Computed values

At the r2SCAN level, Ba$_2$H$_3$I (P$\bar{3}$m1) shows a Fröhlich coupling constant for electrons of 1.61, a Fröhlich polaron binding energy for electrons of 112.3 meV, an electron large-polaron effective mass of 0.678 m0, a dimensionless Fröhlich parameter α (holes) of 1.73, an E$_b$ of the large hole polaron of 115.6 meV and an electronic dielectric constant used for the polaron calculation of 4.16.

According to r2SCAN, Cd8Se7S (F-43m) has a Fröhlich coupling constant for electrons of 0.40, a Fröhlich polaron binding energy for electrons of 10.7 meV, an electron large-polaron effective mass of 0.109 m0, a dimensionless Fröhlich parameter α (holes) of 1.05, an E$_b$ of the large hole polaron of 28.2 meV and a large-polaron mass m$_{pol}$ (holes) of 1.005 m0.

At the r2SCAN level, MgCdSi$_2$P$_4$ (I$\bar{4}$) shows a Fröhlich coupling constant for electrons of 0.27, a Fröhlich polaron binding energy for electrons of 13.2 meV, an electron large-polaron effective mass of 0.413 m0, a dimensionless Fröhlich parameter α (holes) of 0.29 and an E$_b$ of the large hole polaron of 14.1 meV.